compound	symmetry	case	theory	remark	result
GaZn₂Pt	P6₃/mmc	-	HSE06	-	theoretical bandgap energy 0.0 eV
amorphous Pb40Bi35Ga25 oxide	-	-	r²SCAN+rVV10	a learned potential made the glass	optical dielectric constant 4.84; static dielectric constant 21.7
Zn₅Cu	P-62m	-	r²SCAN	-	imaginary part of the interband dielectric function at 3 eV 19; imaginary part of the interband dielectric function at 5 eV 3.7
Sc₆C₂Bi₃	I4/mmm	(101) surface plane, t_film = 13.0 Å	HSE12s	doubtful: it includes the strain energy of another functional's geometry	surface formation energy 1.0 J m⁻²
antiperovskite MgCo₃C	-	-	MACE-MPA-0 (machine-learned potential)	-	formation energy -0.1 eV atom⁻¹
Co₄Fe₃	R3m	-	GGA-PBEsol	-	density of states within about 0.4 eV of the Fermi energy 1.071 states/eV per atom; spin polarization near the Fermi level -62.39 %; maximum local spin moment 2.598 μB
Sc₂LaMg₃	P4/mmm	-	SevenNet-l3i5 (machine-learned potential)	doubtful: it relaxed to a cell whose proportions differ from the given one's by over 8%; without LO-TO splitting	maximum zone-center phonon frequency (no LO-TO splitting) 225 1/cm
Ca2Pt3CuSn4	P-4m2	-	r²SCAN	-	Re εr at 633 nm wavelength -8.5; absorptive part ε2 of the complex permittivity for 633 nm light 13
LiGa(SeO3)2	I-42d	-	r²SCAN	-	vib. free energy (50 K) 71 meV/atom; vib. free energy (100 K) 70 meV/atom; vib. free energy (200 K) 60 meV/atom; vib. free energy (298 K) 44 meV/atom; vib. free energy (600 K) -41 meV/atom; vib. free energy (1000 K) -208 meV/atom
Ag₂CuPd₂	C2/c	-	r²SCAN	-	⟨q_Bader⟩(Pd) -0.19 e; ⟨q_Bader⟩(Cu) 0.23 e; ⟨q_Bader⟩(Ag) 0.07 e
V₄Mn₃NaO₁₂	C2/m	-	r²SCAN+U	-	Re εr at 633 nm wavelength 1.5; absorptive part ε2 of the complex permittivity for 633 nm light 3.6
AuNiCa₂	Pmma	-	r²SCAN	-	B0 50 GPa
Pnma GdScO3(100) on F-43m AlSb(110)	-	-	r²SCAN+rVV10 with HSE06 band edges	4f levels left out	valence band lineup (GdScO₃ measured from AlSb) -3.23 eV; conduction band lineup (GdScO₃ measured from AlSb) 1.50 eV
GdOBr	P4/nmm	calculated at 300 K	r²SCAN+rVV10	-	median group velocity vg of the heat carriers in the most thermally resistive direction 0.80 km/s; median lifetime of heat-carrying phonons along the direction of lowest thermal conductivity 7.8 ps
Pd₅V	Cmmm	-	r²SCAN	-	largest local spin moment inside an integration sphere 1.59 μB
ZnRhRuHf	Pmmm	-	r²SCAN	metallic, and in good metals electrons carry most of the heat	ratio of bulk modulus to shear modulus 2.38; longitudinal sound velocity 5.03 km/s; transverse sound velocity 2.61 km/s; Debye velocity 2.92 km/s; Debye temperature (ΘD) 353 K; minimum phonon thermal conductivity 0.94 W m-1 K-1